Y4RhSe3 (I4/mmm) / r²SCAN / volume of the conventional unit cell 389.1 Å³ / number of formula units Z 2
cubic BP / PET-OMAD-S (machine-learned potential) / volume of the conventional unit cell 92.28 Å³ / number of formula units Z 4
antiperovskite Ba3SnO / r²SCAN+rVV10 / volume of the conventional unit cell (Z = 1) 161.0 Å³ / volume per atom 32.20 Å³
Mn3O4 (I41/amd) / rev-vdW-DF2 / volume of the conventional unit cell 308.6 Å³ / number of atoms in the cell 28 / volume per atom 11.02 Å³
SrWBS5 (P1) / r²SCAN / volume of the conventional unit cell 708.5 Å³ / number of formula units Z 4 / volume per atom 22.14 Å³
Zr6FeS2 (P-62m) / LAK / volume of the conventional unit cell (9 atoms) 171.7 Å³
Pb3STe2 (Fmmm) / PBEsol / volume of the conventional unit cell (24 atoms) 742.8 Å³
BaGa2B2O7 (R32) / MACE-MPA-0 (machine-learned potential) / volume of the conventional unit cell (hexagonal axes, Z = 3) 582.6 Å³